{"compound": "Ba₂InS₅Sc", "space_group": "Cmc2₁, no. 36", "method": "r2SCAN+rVV10", "Ps [μC cm⁻²]": 31.2, "ferroelectric switching barrier (upper bound) [meV atom⁻¹]": 77.0, "polar double-well depth (upper bound) [meV atom⁻¹]": 77.0, "upper limit on the intrinsic ferroelectric switching field Esw [MV/cm]": 75.4, "total-energy difference E(nonpolar reference) − E(polar) [meV atom⁻¹]": 77.0}